{"compound": "WRuNb2O8", "space_group": "P-1", "method": "PBE", "volume of the conventional unit cell [Å³]": 126.6, "number of formula units Z": 1}
{"compound": "LaCr2Ge2", "space_group": "I4/mmm", "method": "PBE", "volume of the conventional unit cell [Å³]": 191.9, "number of formula units Z": 2}
{"compound": "ordered TiSSe0.5Te0.5", "space_group": "P3m1", "method": "rev-vdW-DF2", "volume of the conventional unit cell (6 atoms) [Å³]": 129.5}
{"compound": "Cs3SbSe4", "space_group": "I-43m", "method": "r²SCAN+rVV10", "volume of the conventional unit cell (16 atoms) [Å³]": 634.2, "volume per atom [Å³]": 39.64}
{"compound": "HfZrCo", "space_group": "Fmmm", "method": "r2SCAN", "volume of the conventional unit cell [Å³]": 438.5, "number of atoms in the cell": 24}
{"compound": "ReK2O4", "space_group": "I4/mmm", "method": "r2SCAN", "volume of the conventional unit cell (14 atoms) [Å³]": 203.7, "volume per atom [Å³]": 14.55}
{"compound": "Al2CoPd6", "space_group": "Fmmm", "method": "r2SCAN", "remark": "not the ground state", "volume of the conventional unit cell [Å³]": 511.5, "number of formula units Z": 4, "volume per atom [Å³]": 14.21}
{"compound": "Mg2LaAsS5", "space_group": "P-1", "method": "r²SCAN+rVV10", "volume of the conventional unit cell (36 atoms) [Å³]": 741.6}
{"compound": "Cd2Mg3Se5", "space_group": "R-3m", "method": "PBEsol", "volume of the conventional unit cell (hexagonal axes) [Å³]": 633.9, "number of formula units Z": 3}
{"compound": "sulvanite-type Cu3VTe4", "space_group": "P-43m", "method": "r2SCAN", "volume of the conventional unit cell (Z = 1) [Å³]": 206.1}
{"compound": "CuAg2SbSe4", "space_group": "I-42m", "method": "BEEF-vdW", "volume of the conventional unit cell [Å³]": 438.7, "number of atoms in the cell": 16}
{"compound": "K3SrAm2O6", "space_group": "C2/m", "method": "r2SCAN", "volume of the conventional unit cell (Z = 2) [Å³]": 415.2}
{"compound": "TaZr2Te6", "space_group": "C2/m", "method": "r²SCAN+D3(BJ)", "volume of the conventional unit cell (Z = 2) [Å³]": 543.3}
{"compound": "ZnHgBeSe3", "space_group": "Imm2", "method": "r2SCAN", "volume of the conventional unit cell (12 atoms) [Å³]": 273.0}
{"compound": "ScMg2PO2", "space_group": "I4/mmm", "method": "PBEsol", "volume of the conventional unit cell [Å³]": 161.0, "number of formula units Z": 2}
{"compound": "Pb4Zn2Se5Te", "space_group": "P3m1", "method": "PET-MAD-S 1.6 (machine-learned potential)", "volume of the conventional unit cell (12 atoms) [Å³]": 402.5}
{"compound": "NbYO4", "space_group": "I41/amd", "method": "optPBE-vdW", "volume of the conventional unit cell (24 atoms) [Å³]": 357.4}
{"compound": "InKC2O6", "space_group": "R-3", "method": "r2SCAN", "volume of the conventional unit cell (hexagonal axes) [Å³]": 396.4, "number of atoms in the cell": 30, "volume per atom [Å³]": 13.21}
{"compound": "Ga3Ag3Y3SrBa2", "space_group": "Imm2", "method": "PBEsol", "volume of the conventional unit cell (24 atoms) [Å³]": 628.0}
{"compound": "ZnBe3S3Se", "space_group": "P3m1", "method": "HSE06", "volume of the conventional unit cell (Z = 1) [Å³]": 131.0, "volume per atom [Å³]": 16.37}
{"compound": "PdCo2Fe", "space_group": "P4mm", "method": "EAM (force field)", "volume of the conventional unit cell (Z = 1) [Å³]": 49.13}
{"compound": "Rh3Cr", "space_group": "P63/mmc", "method": "PBEsol", "volume of the conventional unit cell [Å³]": 103.5, "number of atoms in the cell": 8, "volume per atom [Å³]": 12.94}
{"compound": "InZnMg3Ca2", "space_group": "P-1", "method": "HSE06", "volume of the conventional unit cell [Å³]": 367.6, "number of atoms in the cell": 14}
{"compound": "Pt3TeO6", "space_group": "R3", "method": "CHGNet 0.3.0 (machine-learned potential)", "remark": "doubtful: it relaxed to a cell whose proportions differ from the given one's by over 8%", "volume of the conventional unit cell (hexagonal axes) [Å³]": 439.6, "number of atoms in the cell": 30}